| Crystal | Symmetry | System | Functional | Result |
|---|---|---|---|---|
| BaMg5P4 | P-3m1 | - | SG4 | elastic constant C13 33.56 GPa; elastic constant C33 104.1 GPa; elastic constant C44 39.43 GPa; VRH Poisson's ratio 0.268; polycrystalline P-wave velocity 5.959 km/s; shear sound speed (polycrystalline) 3.354 km/s |
| AlPtCa | P4/nmm | - | hybrid DFT (HSE06) | wavenumber of the lowest-lying optical phonon at the Brillouin zone centre (negative if imaginary) 82.25 cm-1 |
| Sn (100)/Sn-terminated Zr₂SnC (0001) | - | - | r2SCAN+rVV10 | interfacial work of separation 1.47 J/m²; work of adhesion (capped at twice the metal surface energy) 1.19 J/m²; contact angle (CA) 0 deg; metal–substrate distance 2.96 Å |
| SrHOI | P6₃mc | - | DFT (r2SCAN) | E_form -2.08 eV/atom |
| Sn2Si2O7 | P-1 | - | DFT (r2SCAN) | ρ_calc 4.88 g cm⁻³; E_compound − E_competing phases 88 meV atom⁻¹; energy of cohesion 5.57 eV/atom |
| NiAs-type niobium monosulfide | P6₃/mmc | under uniaxial strain of -1% in the [1-100] direction | DFT (r2SCAN) | wavenumber of the lowest-lying optical phonon at the Brillouin zone centre (negative if imaginary) 143.1 cm-1 |
| Au₂MnZr | P2₁/m | - | DFT (r2SCAN) | V/N 18.1 Å3/atom |
| P-6m2 WC(11-20) on C2/c Nb2O5(100) | - | - | r2SCAN+rVV10 | shortest distance across the interface 2.00 Å; interfacial dipole -0.30 eV |